With r2SCAN meta-GGA, we obtain for CuSn with Ag on 2 of 10 Cu sites and Zn on 2 of 10 Sn sites (remark: it fails the test of stability) a volume change on forming from the elements of -1.37 %, a heat of formation of 0.0056 eV/atom and an energy above competing phases of 0.0626 eV/atom.

With r2SCAN meta-GGA, we obtain for rhombohedral cobalt nickel silicide (Co$_{3}$NiSi$_{4}$) (R3) an energy above hull of 13 meV/atom, a cohesive energy of 5.15 eV/atom, a states at Fermi level of 0.41 per eV per atom, an unenhanced Sommerfeld coefficient of 7.68 mJ/(mol K²) and a density of 6.79 g/cm³.

With r2SCAN meta-GGA, we obtain for Ag3In with Fe on 5 of 15 Ag sites (remark: it fails the test of stability) a volume change on forming from the elements of -5.41 %, a heat of formation of 0.1000 eV/atom and an energy above competing phases of 0.1415 eV/atom.

Calculations on orthorhombic tantalum vanadium silicide (TaVSi) (Pnma) with r2SCAN meta-GGA yield an energy above hull of 0.0 meV/atom, a cohesive energy of 6.45 eV/atom, a states at Fermi level of 0.36 per eV per atom, an unenhanced Sommerfeld coefficient of 2.58 mJ/(mol K²), a density of 9.94 g/cm³ and a formation energy with spin-orbit coupling of -0.683 eV/atom.